r2SCAN+rVV10 gives NdIBr2 in #12 a volume of the unit cell (16 atoms) of 648.2 Å³ and a volume per atom of 40.51 Å³.

r2SCAN+rVV10 predicts that wurtzstannite ZnCu2GeS4 has a volume of the unit cell (Z = 2) of 293.0 Å³ and a volume per atom of 18.31 Å³.